BaCu2Se2 (space group I4/mmm) | r2SCAN | highest LO frequency of the IR-active modes: 166 1/cm
MgCdTe₂ (space group Amm2) | r2SCAN and r2SCAN+rVV10 | highest LO frequency of the IR-active modes: 278 1/cm
Mg2AlVO6 (space group R3) | r2SCAN | highest LO frequency of the IR-active modes: 832 1/cm
Hf₃N₄ (space group C2/m) | r2SCAN | highest LO frequency of the IR-active modes: 762 1/cm
claudetite II (As2O3) (space group P21/c) | r2SCAN and r2SCAN+rVV10 | highest LO frequency of the IR-active modes: 838 1/cm
Sr₃O₂(AsO₄) (space group Cmc2₁) | r2SCAN and HSE06 | highest LO frequency of the IR-active modes: 827 1/cm
Ba₃Lu₄O₉ (space group R3) | r2SCAN | highest LO frequency of the IR-active modes: 685 1/cm
Sr₆MgRu₂O₁₂ (space group C2/m) | r2SCAN and HSE06 | highest LO frequency of the IR-active modes: 800 1/cm